Computed values

At the r²SCAN+U level, Ca2UF8 (space group I4/mmm) (remark: the magnetic order is undecided) shows a magnetic moment of 2.00 μB per formula unit. According to r²SCAN+rVV10, ZrSe2S (space group P21/m) has a net moment of 0.00 μB/formula unit. According to r2SCAN, Ba2PbNbO6 (space group Fm-3m) has a total magnetic moment per formula unit of 0.00 μB. At the PBE level, Ta3HfMn2Sb2 (space group Pm) (remark: another spin order may be lower) shows a net moment of 2.82 μB/formula unit. At the r2SCAN level, Fe4As (space group Pm-3m) (remark: another spin order may be lower) shows a total magnetic moment of 11.40 μB/formula unit. At the r²SCAN+U level, iron oxyfluoride (space group Cmmm) shows a total magnetic moment per formula unit of 0.00 μB. According to PBE+U, NaCr4Mn3O12 (space group Im-3) (remark: another spin order may be lower) has a M_tot per f.u. of 22.0 μ_B. According to r2SCAN, Ti8O (space group P-3m1) has a net magnetisation of 0.00 μB per formula unit. According to r²SCAN+U, Ca2YFe3O9 (space group P21/c) has a total magnetic moment of 0.00 μB per formula unit. According to r2SCAN, Bi4Ir6O19 (space group I23) (remark: the magnetic order is undecided) has a magnetic moment of 1.67 μB/formula unit. At the vdW-DF-C09 level, FeRh2Pt (space group I-4m2) shows a magnetic moment of 3.52 μB/formula unit. According to rev-vdW-DF2, germanium dichloride (space group P62) has a total spin moment per formula unit of 0.00 μB. At the r²SCAN+U level, BaMn2Fe4O11 (space group Cc) shows a magnetic moment per formula unit of 6.00 μB. At the r²SCAN+rVV10 level, RbO2H (space group Cmc21) shows a magnetic moment per formula unit of 0.00 μB. At the r2SCAN level, Mn2VSe3 (space group R3m) shows a total magnetic moment of 3.0 μB/formula unit. At the PBE+U level, EuCrSb3 (space group Pbcm) (remark: another spin order may be lower) shows a total spin moment of 5.06 μB/formula unit.